DFT results

At the r2SCAN+rVV10 level, Ba6AsP3 (R3) shows an in-plane (ab) hole effective mass of 2.1 m0 and a hole eff. mass (c direction) of 2.2 m0.
At the r2SCAN+rVV10 level, C7H14Br2O3 (Pmn2_1) shows a density of states effective mass for electrons of 4.3 m0, an effective density of states in the conduction band at 300 K of 2.3e+20 cm⁻³, an energy distance from the lowest conduction band to the next of 0.00 eV, an effective hole mass of 2.2 m0, a valence band DOS mass of 7.7 m0 and a 300 K effective density of valence-band states NV of 5.3e+20 cm⁻³.
At the r2SCAN level, Ba2V2OSe2F2 (I4/mmm) shows a computed electronic band gap of 0.53 eV.
According to r2SCAN, Sr3Au2Zn (Pnma) has a mean atoms-in-molecules (AIM) basin volume for Sr of 23.0 Å3, a mean atoms-in-molecules (AIM) basin volume for Au of 43.9 Å3 and a mean atoms-in-molecules (AIM) basin volume for Zn of 25.4 Å3.
At the r2SCAN level, La2PtAu3Ge4 (P-4m2) shows a cell volume per atom of 20.7 A^3/atom.
At the GFN1-xTB (tight binding) level, 1T-TiS2 (P-3m1) (+4.5% shear, axes [1-100] and [11-20]) shows a density of states N(E) averaged over approximately EF ± 0.2 eV of 1.655 states/eV per atom, a mean Fermi speed of 0.508 10⁵ m/s, an energy relative to the unstrained structure of 4.988 meV per atom and a stress in shear of 2.019 GPa.
According to r2SCAN, ZnAl2 (P-3m1) has a B0 of 91 GPa.
At the r2SCAN+rVV10 level, C24H16F4N2O4 (P-1) shows a ΔHf of -0.32 eV/atom.
According to r2SCAN, Ti3Fe2Co (P4/mmm) has a real relative permittivity (n² − k²) at 633 nm of 8.1 and an ε″(633 nm) of 28.
At the r2SCAN+SOC level, holes in TeSe2 (R-3m) (remark: The undoped crystal's own electrons and holes change the coefficient by 10 μV/K or more up to 10¹⁹ per cm³ at 300 K, up to 10²⁰ at 600 K and up to 10²⁰ at 900 K, and the second set's often at heavier doping and lower temperature too. Those values, of which some even have their sign reversed, hang on the gap, and on giving electrons and holes the same relaxation time. r2SCAN usually makes a gap too narrow. HSE06 gives these bands a gap of 0.21 eV) shows a thermoelectric power (TEP) at 600 K with doping of 1e+18 per cubic centimetre of -25 μV/K, a thermoelectric power (TEP) at 600 K with doping of 1e+19 per cubic centimetre of 109 μV/K, a thermoelectric power (TEP) at 600 K with doping of 1e+20 per cubic centimetre of 293 μV/K and a thermoelectric power (TEP) at 600 K with doping of 1e+21 per cubic centimetre of 136 μV/K.
At the r2SCAN and r2SCAN+rVV10 level, MgZnTe2 (I-42d) (remark: signs depend on the cell's orientation) shows a linear electro-optic coefficient r41 of -2.67 pm/V and a linear electro-optic coefficient r63 of -2.62 pm/V.
According to HSE06, Co_Pt in Pt3In8Ga (Pm-3m) (substitution level 1/6) has an energy of substitution of 2.71 eV.
According to PBEsol+SOC, neutral Ar_i in monoclinic Ba2CuSi2O7 (periodic cell with 24 atoms) has a total spin moment ms of the cell of 1.996 μ_B, a largest single-site spin moment (m_max) of 0.593 μ_B and a largest orbital moment magnitude on any atom of 0.140 μ_B.
According to PBEsol, the (0001) surface of Sc2Hf2Zr (R-3m) (13.0 Å film) has a density of states N(E) averaged over approximately EF ± 0.2 eV of 1.779 states/eV per atom.
At the r2SCAN+SOC level, Ca2Hf3O8 (C2/m) shows a spin-orbit-induced spin splitting in the valence band of 0.00 meV, an α (VB spin splitting) of 0.00 eV Å, a spin-orbit-induced spin splitting in the conduction band of 0.00 meV and a k-linear conduction-band spin-splitting coefficient of 0.00 eV Å.
At the r2SCAN+rVV10 level, FeSe2(101)/Ge(110) shows a work per unit area to separate the interface into two free surfaces of 1.34 J/m^2 and a shortest nearest-neighbour distance across the interface of 2.39 Å.